G0W0 from HSE06 run on ZnCrF5 in C2/c, start: HSE06 finished: G0W0 quasiparticle band gap with an HSE06 starting point = 7.60 eV, minimum direct quasiparticle gap within a single spin channel (G_0W_0, HSE06 starting point) = 7.72 eV, spin splitting of the conduction band edge (HSE06+G0W0) = 0.00 eV, exchange splitting of the valence band maximum from G0W0 on top of HSE06 = 0.00 eV
G0W0 from HSE06 run on F₂FeO₂Sb in C2/c, start: HSE06 finished: G0W0 quasiparticle band gap with an HSE06 starting point = 3.74 eV, minimum direct quasiparticle gap within a single spin channel (G_0W_0, HSE06 starting point) = 3.77 eV, spin splitting of the conduction band edge (HSE06+G0W0) = 0.00 eV, exchange splitting of the valence band maximum from G0W0 on top of HSE06 = 0.00 eV